formula; symmetry; functional; cell volume V [Å³]; number of formula units Z
CdZnO2; Pmn21; MACE-MPA-0 (machine-learned potential); 115.5; 2